First-principles data

crystal & symmetry & theory & remark & result \\
\hline
U3O8 & Cmcm & HSE12s & other calculations of this phase find no net moment & total magnetic moment 2.00 μB per formula unit \\
MnFe₄Pt₃Co₄ & No. 47 & rMS-RPBEl & another spin order may be lower & magnetic moment 23.41 μB per formula unit \\
Sr₃Sb₂O₃ & No. 173 & DFT-r2SCAN & - & magnetic moment 0.00 μB/formula unit \\
Pt₁₂CoNi₂ & No. 87 & DFT (LDA) & another spin order may be lower & net magnetisation per formula unit 4.35 μ_B \\
TiMnPdCd & No. 47 & DFT-r2SCAN & doubtful; another spin order may be lower & total spin moment 1.78 μB/formula unit \\
Ba2MnTaO6 & Fm-3m & revTPSS & another spin order may be lower & net moment 4.0 μB/formula unit \\
Th₅N₆ & No. 63 & DFT-r2SCAN & - & magnetic moment 0.00 μB per formula unit \\
TlSnF₃ & No. 9 & r2SCAN+rVV10 & - & total spin moment 0.00 μB per formula unit \\
Sc₂GaTiO₆ & No. 33 & DFT-HSE06 & the magnetic order is undecided & magnetic moment per formula unit 1.0 μB \\
Sr2RuBO6 & Fm-3m & DFT-PBEsol & not the ground state & total spin moment 1.21 μB/formula unit \\
SrErPt₄ & No. 216 & DFT-r2SCAN & 4f moments left out & total spin moment per formula unit 0.00 μB \\
YMn2Sb2 & P-3m1 & DFT-r2SCAN & - & net moment 0.00 μB/formula unit \\
K₄Li₄Mo₃Se₇ & No. 225 & DFT-r2SCAN & - & net magnetisation per formula unit 0.00 μ_B \\
VO₂(B) & No. 12 & r2SCANh & the magnetic order is undecided & total moment μ_tot 1.00 μB per formula unit \\
RbTaTeO₆ & No. 74 & DFT-r2SCAN & - & magnetic moment 0.00 μB per formula unit \\
Li₂NH & No. 11 & r2SCAN+D3 & - & net magnetic moment 0.00 μB/formula unit \\